Simulation summary

| formula | symmetry | theory | remark | total spin moment per formula unit [μB] |
|---|---|---|---|---|
| LaI₂ (lanthanum diiodide) | F4̄3m, #216 | r²SCAN+rVV10 | the magnetic order is undecided | 0.41 |
| KNi2CoO6 | Cmcm | r²SCAN+U | - | 0.00 |
| GeS4 | I-4c2 | r²SCAN+rVV10 | - | 0.00 |
| ZrV2S5Se | Cm | r²SCAN+rVV10 | another spin order may be lower | 2.14 |
| Cl₁₀PU | P1̄, #2 | r²SCAN+rVV10 | - | 1.00 |
| GaGeHo | P6₃/mmc, #194 | r²SCAN | 4f moments left out | 0.00 |
| GeY₂Zn | P2₁/m, #11 | r²SCAN | - | 0.63 |
| NaLiCuF6 | P312 | r²SCAN | another spin order may be lower | 1.00 |
| Li₃Ni₃O₇Ta | R3, #146 | r²SCAN+U | - | 0.00 |
| BCCo₂Fe₂ | Pm, #6 | PBE | another spin order may be lower | 4.50 |
| D03 Fe₃Ni | - | r²SCAN | - | 9.19 |
| N₆Ti₅ | P4̄m2, #115 | r²SCAN | - | 0.00 |